Calculated properties

DFT (r2SCAN) predicts that ZrCo$_{5}$ (#191) has a convex hull distance ΔE$_{hull}$ of 73 meV/atom, an energy of cohesion of 4.97 eV/atom, a total density of states (TDOS) at E$_{F}$ of 1.07 per eV per atom, a Sommerfeld constant without mass enhancement of 15.18 mJ/(mol K²) and a calculated density of 8.27 g cm⁻³.

DFT (r2SCAN) predicts that BaSr$_{4}$InAl$_{5}$ (#187) has a convex hull distance ΔE$_{hull}$ of 17 meV/atom, an energy of cohesion of 3.02 eV/atom, a total density of states (TDOS) at E$_{F}$ of 0.59 per eV per atom, a Sommerfeld constant without mass enhancement of 15.4 mJ/(mol K²) and a calculated density of 3.69 g cm⁻³.

DFT (r2SCAN) gives La$_{4}$AgC (#15) a convex hull distance ΔE$_{hull}$ of 80 meV/atom, an energy of cohesion of 4.49 eV/atom, a total density of states (TDOS) at E$_{F}$ of 1.10 per eV per atom, a Sommerfeld constant without mass enhancement of 15.54 mJ/(mol K²) and a calculated density of 6.23 g cm⁻³.

DFT (r2SCAN) gives Sc$_{4}$PtAl (#216) a convex hull distance ΔE$_{hull}$ of 10 meV/atom, an energy of cohesion of 4.93 eV/atom, a total density of states (TDOS) at E$_{F}$ of 0.79 per eV per atom, a Sommerfeld constant without mass enhancement of 11.22 mJ/(mol K²), a calculated density of 5.22 g cm⁻³ and a SOC-corrected formation energy of -0.702 eV/atom.

DFT (r2SCAN) gives Nb$_{6}$MoRu$_{3}$ (#11) a convex hull distance ΔE$_{hull}$ of 12 meV/atom, an energy of cohesion of 6.58 eV/atom, a total density of states (TDOS) at E$_{F}$ of 0.39 per eV per atom, a Sommerfeld constant without mass enhancement of 9.3 mJ/(mol K²) and a calculated density of 9.73 g cm⁻³.

DFT (r2SCAN) predicts that MnCo$_{2}$ (#164) has a convex hull distance ΔE$_{hull}$ of 108 meV/atom, an energy of cohesion of 4.27 eV/atom, a total density of states (TDOS) at E$_{F}$ of 0.59 per eV per atom, a Sommerfeld constant without mass enhancement of 4.17 mJ/(mol K²) and a calculated density of 8.08 g cm⁻³.

DFT (r2SCAN) predicts that Cu$_{2}$CdGeS$_{4}$ (#121) has a heat capacity at 50 K and constant volume of 57.6 J/(mol K), a heat capacity at 100 K and constant volume of 110.4 J/(mol K), a heat capacity at 200 K and constant volume of 163.2 J/(mol K), a heat capacity at 298 K and constant volume of 181.6 J/(mol K), a heat capacity at 600 K and constant volume of 194.4 J/(mol K) and a heat capacity at 1000 K and constant volume of 197.6 J/(mol K).

PET-OMAD-S (machine-learned potential) predicts that B$_{2}$PN (#122) has a minimum optical phonon frequency ω$_{min}$ at the Γ point (imaginary modes negative) of 381.6 cm-1, an average linear thermal expansion coefficient at 300 K of 2.203 ppm/K, a CTE perpendicular to c at 300 K of 2.674 ppm/K, a linear expansion coefficient α$_{∥c}$ at 300 K of 1.261 ppm/K, a Grüneisen parameter at 300 K of 0.619 and a heat capacity at 300 K under constant pressure of 51.00 J/(mol K).

PBEsol+DMFT predicts that the (001) NbIr$_{2}$ surface (#141) (6.0 Å film) has an electronic specific heat coefficient of 7.725 mJ/(mol K²).

PBEsol+DMFT at 600 K with a fixed double counting gives BaNi$_{2}$Cu$_{3}$ (#63) a magnetic-ion PDOS normalized to the total DOS at the poorer DMFT gap edge (0 when the gap is absent or determined by a wide band) of 0.00 % and an electronic heat capacity coefficient by DMFT of 14.52 mJ/(mol K²).

PBEsol+DMFT gives Cr$_{4}$In (#87) (remark: not the ground state) an electronic specific heat coefficient of 17.195 mJ/(mol K²).

DFT (r2SCAN) gives NiPd$_{2}$Pt$_{3}$ (#15) a convex hull distance ΔE$_{hull}$ of 44 meV/atom, an energy of cohesion of 5.03 eV/atom, a total density of states (TDOS) at E$_{F}$ of 1.08 per eV per atom, a Sommerfeld constant without mass enhancement of 15.30 mJ/(mol K²), a calculated density of 16.25 g cm⁻³ and a SOC-corrected formation energy of -0.046 eV/atom.